Computed values

Task: estimate the r2SCAN with spin-orbit coupling result for trigonal In2Te3 in P-3m1, no. 164.
Answer: r2SCAN+SOC band gap 0.31 eV